Calculated properties

Calculations on rhombohedral LaZn3 intermetallic (space group R-3m) with r2SCAN yield an absorption of a small sphere in water (400 to 700 nm) of 15 μm²/μm³ and an absorption of a small sphere in water (700 to 1350 nm) of 4.1 μm²/μm³. With r2SCAN, we obtain for tetragonal barium zinc gallium silicide Ba2ZnGa4Si3 (space group P-4m2) an absorption of a small sphere in water (400 to 700 nm) of 12 μm²/μm³ and an absorption of a small sphere in water (700 to 1350 nm) of 4.1 μm²/μm³.